{"formula": "CaPdPb2", "sg": "No. 63", "xc": "DFT (r2SCAN)", "D_calc [g/cc]": 9.23, "decomposition energy (negative if stable) [meV/atom]": -11, "cohesive energy per atom [eV/atom]": 3.51, "electronic density of states at the Fermi level N(EF) [per eV per atom]": 0.37}
{"formula": "Zr0.55Nb0.25Al0.2Ox glass", "xc": "r²SCAN+rVV10", "remark": "a learned potential made the glass", "material density [g/cc]": 4.97}
{"formula": "K2Pd3S4", "sg": "No. 70", "xc": "r²SCAN+rVV10", "D_calc [g/cc]": 4.28, "decomposition energy (negative if stable) [meV/atom]": -14, "cohesive energy per atom [eV/atom]": 3.88}
{"formula": "PrGaO3", "sg": "No. 62", "xc": "r²SCAN+rVV10", "D_calc [g/cc]": 7.42, "decomposition energy (negative if stable) [meV/atom]": -33, "experiment": "density 7.399 g/cm³ (perovskite, from unit-cell volume)"}
{"formula": "amorphous Si95Na5 oxide", "xc": "r²SCAN+rVV10", "remark": "a learned potential made the glass", "material density [g/cc]": 2.316, "Young's modulus of elasticity [GPa]": 67.577, "average cation coordination": 4.059, "mean bond length [Å]": 1.673, "ΔE_form [eV/atom]": -2.953}
{"formula": "Cu2VO3", "sg": "No. 1", "xc": "r²SCAN+U", "D_calc [g/cc]": 5.60, "decomposition energy (negative if stable) [meV/atom]": 34}
{"formula": "Ta0.64Zr0.26Al0.1Ox glass", "xc": "r²SCAN+rVV10", "remark": "a learned potential made the glass", "material density [g/cc]": 6.91}
{"formula": "K3BiCl6", "sg": "No. 84", "xc": "r²SCAN+rVV10", "D_calc [g/cc]": 3.09, "decomposition energy (negative if stable) [meV/atom]": 24, "cohesive energy per atom [eV/atom]": 3.22}
{"formula": "Re3CoO", "sg": "P-3m1", "xc": "DFT (r2SCAN)", "D_calc [g/cc]": 15.94, "decomposition energy (negative if stable) [meV/atom]": 121, "cohesive energy per atom [eV/atom]": 6.42, "electronic density of states at the Fermi level N(EF) [per eV per atom]": 0.74}
{"formula": "amorphous Hf58Si42 oxide", "xc": "r²SCAN+rVV10", "remark": "a learned potential made the glass", "material density [g/cc]": 6.282, "Young's modulus of elasticity [GPa]": 110.153, "average cation coordination": 5.215, "mean bond length [Å]": 1.943, "ΔE_form [eV/atom]": -3.364}
{"formula": "MoGe", "sg": "No. 62", "case": "spin-paired calculation", "xc": "r²SCAN+rVV10", "D_calc [g/cc]": 8.76, "cohesive energy per atom [eV/atom]": 5.08, "electronic density of states at the Fermi level N(EF) [per eV per atom]": 0.219}
{"formula": "CuBi", "sg": "No. 147", "xc": "optB86b-vdW", "D_calc [g/cc]": 9.67, "decomposition energy (negative if stable) [meV/atom]": 72, "electronic density of states at the Fermi level N(EF) [per eV per atom]": 0.30}